Computed values

SrLaMgSbO6 in #7
functional: r²SCAN
unit-cell volume (20 atoms): 253.4 Å³

intermetallic Pd5AuAl6 in #10
functional: r²SCAN
volume of the conventional unit cell: 173.8 Å³
number of formula units Z: 1

intermetallic MnFe2Al3 in #65
functional: HISS
unit cell volume (12 atoms): 170.2 Å³

intermetallic Au2PdCu3 in #123
functional: PET-OMat-S (machine-learned potential)
unit cell volume (Z = 1): 86.64 Å³
volume per atom: 14.44 Å³

magnesium cadmium oxide (Mg3CdO4) in #187
functional: r²SCAN-L
cell volume V: 99.16 Å³
number of formula units Z: 1

antimony telluroiodide in #12
functional: LDA
cell volume V: 395.4 Å³
number of atoms in the cell: 12
volume per atom: 32.95 Å³

Al3PAs2 in Cm
functional: GFN1-xTB (tight binding)
unit cell volume: 515.7 Å³
number of formula units Z: 4

LaZnPO in #129
functional: HSE06
unit cell volume (8 atoms): 145.5 Å³

barium hexafluoronickelate(IV) in #166
functional: r²SCAN+U
volume of the conventional unit cell (hexagonal axes, Z = 3): 323.0 Å³

intermetallic Pt3Au6Zn2Hg in #35
functional: HISS
unit cell volume (Z = 2): 396.8 Å³
volume per atom: 16.54 Å³

intermetallic NaBi in #123
functional: PBE
unit cell volume (2 atoms): 58.20 Å³
volume per atom: 29.10 Å³

intermetallic Gd3Y2Pt2Pb in #12
functional: r²SCAN
cell volume V (32 atoms): 848.0 Å³
volume per atom: 26.50 Å³

tetragonal SrTiO3 in I4/mcm
functional: HSE06
unit-cell volume (20 atoms): 236.1 Å³

Ag2YPS4 in #12
functional: PBEsol
volume of the conventional unit cell (Z = 2): 294.1 Å³

ordered LuSb0.25As0.75 in #221
functional: r²SCAN+rVV10
cell volume (8 atoms): 192.7 Å³

aluminum tungsten sulfide (AlW4S8) in #216
functional: r²SCAN
unit-cell volume: 929.8 Å³
number of atoms in the cell: 52